## cubic LiCl(100)/TiSi2-type RuAl2(101) junction
r2SCAN+rVV10 results
work of separation: 0.273 J/m²
shortest distance across: 3.12 Å
interface dipole: -0.537 eV

## SnMnSb2O8 in #65, at a temperature of 600 K
r2SCAN+U results
frequency below which heat is carried in 100 nm grains (50%): 108 cm-1
frequency below which heat is carried in 100 nm grains (90%): 269 cm-1